DFT results

| Formula | Symmetry | Case | Theory | Thermopower at 600 K for a doping level of 1e+18 cm⁻³ [μV K⁻¹] | Thermopower at 600 K for a doping level of 1e+19 cm⁻³ [μV K⁻¹] | Thermopower at 600 K for a doping level of 1e+20 cm⁻³ [μV K⁻¹] | Thermopower at 600 K for a doping level of 1e+21 cm⁻³ [μV K⁻¹] |
|---|---|---|---|---|---|---|---|
| Zn<sub>3</sub>O<sub>9</sub>S<sub>2</sub> | Cmcm | hole transport | r2SCAN + SOC | 694 | 495 | 299 | 112 |